Computed values

r2SCAN run on MgAg6 (R-3m) finished: g(E_F) = 0.29 per eV per atom
r2SCAN+rVV10 run on BiPd2Te2 (P63/mmc, no. 194) finished: layer strain upon isolation from the bulk = 0.0 %, center-to-center distance between adjacent layers in the bulk = 7.83 angstrom, closest atomic contact between neighboring layers = 3.47 angstrom
r2SCAN+U run on MoO7P2 (C2/c, no. 15) finished: convex hull distance ΔE_hull = 14 meV/atom, crystallographic density D_x = 3.57 g cm⁻³
r2SCAN+rVV10 run on C11H11ClO3 (P21) finished: elastic tensor component C44 = 2.4 GPa, elastic tensor component C55 = 5.2 GPa, elastic tensor component C66 = 7.6 GPa, elastic tensor component C15 = 1.3 GPa, elastic tensor component C25 = 0.7 GPa, elastic tensor component C35 = -7.2 GPa
r2SCAN+rVV10 run on H2PSe2Tl (C2/m, no. 12) finished: computed band gap of the monolayer = 2.23 eV, computed monolayer bandgap with SOC = 2.05 eV
r2SCAN run on Ba2Ga3Zn5 (P-4m2, no. 115) finished: main component V_zz of the EFG tensor at Ba = 2.86 ×10²¹ V/m², barium electric field gradient (EFG) asymmetry parameter = 0.65, abs(C_Q) for Ba = 16.3 MHz, highest zero-field quadrupole resonance frequency of the Ba nuclei = 8.70 MHz
r2SCAN run on CaGeO6Pt (P-31c, no. 163) finished: rms displacement of Ca along c at 298 K = 0.073 angstrom, √⟨u_⊥c²⟩ of Ca at 298 K = 0.087 angstrom, rms displacement of Pt along c at 298 K = 0.070 angstrom, √⟨u_⊥c²⟩ of Pt at 298 K = 0.054 angstrom, rms displacement of Ge along c at 298 K = 0.083 angstrom, √⟨u_⊥c²⟩ of Ge at 298 K = 0.062 angstrom
r2SCAN + spin-orbit coupling run on AlCdSbTe (R3m, no. 160), free holes finished: (S²σ/τ)_max at T = 300 K subject to abs(S) ≥ 100 μV/K = 4.4 ×10¹⁰ W/(m K² s)
HSE06 run on Br4Fe3O4Sb2 (Cmce, no. 64) finished: computed band gap of the monolayer = 2.79 eV
r2SCAN run on BeMgP4Si2(100) surface (I-4, no. 82), terminated by 2 P, with MgBeSi2 beneath finished: occupied surface-state level above the bulk VBM = 0.51 eV, direction-averaged surface stress (tensile positive) = 1.2 N/m
WC run on BaNi2Si(11-20) surface (R-3m, no. 166), 12.0 Å thick film (remark: doubtful: it includes the strain energy of another functional's geometry) finished: surface energy σ = 1.12 J m⁻²
r2SCAN+U+rVV10 run on CoSn2Br6 (C2/c) finished: convex hull distance ΔE_hull = 68 meV/atom, crystallographic density D_x = 4.37 g cm⁻³, DFT+SOC formation energy = -0.705 eV per atom